Simulation summary

With r²SCAN, we obtain for the GaN–a-P<sub>0.6</sub>Ho<sub>0.4</sub>O<sub>2.1</sub> interface (remark: a learned potential made the glass) an insulator density of 4.431 g/cm³ and a relative permittivity of the insulating film at optical frequencies of 2.583.
Calculations on the single-layer WSe<sub>2</sub>–a-Ti<sub>0.6</sub>Hf<sub>0.4</sub>O<sub>2</sub> interface with r²SCAN (remark: a learned potential made the glass; this method failed its lab check) yield an insulator density of 5.607 g/cm³ and a relative permittivity of the insulating film at optical frequencies of 4.509.
With r²SCAN, we obtain for the GaN–a-SiO<sub>1.71</sub>N<sub>0.19</sub> interface (remark: a learned potential made the glass) an insulator density of 2.292 g/cm³ and a relative permittivity of the insulating film at optical frequencies of 2.270.
With r²SCAN, we obtain for the GaN–a-Be<sub>0.5</sub>Hf<sub>0.5</sub>O<sub>0.91</sub>N<sub>0.39</sub> interface (remark: a learned potential made the glass) an insulator density of 7.289 g/cm³ and a relative permittivity of the insulating film at optical frequencies of 4.401.
Calculations on amorphous Dy0.7Ta0.3O1.31N0.33 on 4H-SiC with r²SCAN (remark: a learned potential made the glass) yield an insulator density of 8.465 g/cm³ and a relative permittivity of the insulating film at optical frequencies of 4.392.
With r²SCAN, we obtain for the GaN–a-Be<sub>0.6</sub>Hf<sub>0.4</sub>O<sub>1.4</sub> interface (remark: a learned potential made the glass) an insulator density of 6.359 g/cm³ and a relative permittivity of the insulating film at optical frequencies of 3.496.
With r²SCAN, we obtain for the single-layer WSe<sub>2</sub>–a-B<sub>2</sub>O<sub>3</sub> interface (remark: a learned potential made the glass; this method failed its lab check) an insulator density of 1.553 g/cm³ and a relative permittivity of the insulating film at optical frequencies of 1.930.
Calculations on amorphous B0.9Ga0.1O1.5 on GaN with r²SCAN (remark: a learned potential made the glass) yield an insulator density of 1.843 g/cm³ and a relative permittivity of the insulating film at optical frequencies of 2.046.
With r²SCAN, we obtain for the GaN–a-Ca<sub>0.6</sub>Si<sub>0.4</sub>O<sub>1.4</sub> interface (remark: a learned potential made the glass) an insulator density of 2.735 g/cm³ and a relative permittivity of the insulating film at optical frequencies of 2.666.
With r²SCAN, we obtain for the GaN–a-Si<sub>0.5</sub>Zr<sub>0.5</sub>O<sub>1.45</sub>N<sub>0.36</sub> interface (remark: a learned potential made the glass) an insulator density of 3.776 g/cm³ and a relative permittivity of the insulating film at optical frequencies of 3.594.
With r²SCAN, we obtain for the GaN–a-Si<sub>0.8</sub>B<sub>0.2</sub>O<sub>1.63</sub>N<sub>0.18</sub> interface (remark: a learned potential made the glass) an insulator density of 2.25 g/cm³ and a relative permittivity of the insulating film at optical frequencies of 2.28.
With r²SCAN, we obtain for the Si–a-HfZnO<sub>3</sub> interface (remark: a learned potential made the glass; this method failed its lab check) an insulator density of 7.639 g/cm³ and a relative permittivity of the insulating film at optical frequencies of 3.989.